DFT results

According to r²SCAN+U, BaMnTeO₆ (space group P312, trigonal) has a percent change of axes for 1 percent of volume (a) of 0.22 and a percent change of axes for 1 percent of volume (c) of 0.57.

According to r2SCAN meta-GGA, Y₂Ge₃ (space group Immm, orthorhombic) has a percent change of axes for 1 percent of volume (a) of 0.33, a percent change of axes for 1 percent of volume (b) of 0.42 and a percent change of axes for 1 percent of volume (c) of 0.25.

At the r²SCAN+rVV10 level, GeSb₂Se₄ (space group R3m, rhombohedral) shows a percent change of axes for 1 percent of volume (a) of 0.13 and a percent change of axes for 1 percent of volume (c) of 0.73.

At the r2SCAN meta-GGA level, SnP₃ (space group R3̄m, rhombohedral) shows a percent change of axes for 1 percent of volume (a) of 0.14 and a percent change of axes for 1 percent of volume (c) of 0.72.